russellite bismuth tungsten oxide, vacancy on the Bi sublattice (VBi), 4a (0.02, 0.08, 0) by r2SCAN with HSE06 band edges => ZPL for capture of a valence-band hole (initial charge state 0) 1.68 eV, classical nonradiative hole-trapping barrier (defect charge 0 before capture) 0.07 eV
CoFeRhSe4 in P4_122 by DFT-r2SCAN => n(Se 4p) per atom summed over filled states 4.5, VBM-referenced center of mass of the occupied Se 4p partial DOS -3.93 eV
CoPt3 in Pm-3m, [110]–[001] shear strain: +2.4% by PET-OMat-S (machine-learned potential) => lowest q = 0 optical phonon frequency ν_opt (minus sign if imaginary) 101.9 1/cm
Zr2NbSi2 in Cmmm by DFT-r2SCAN => V/N 17.6 Å^3/atom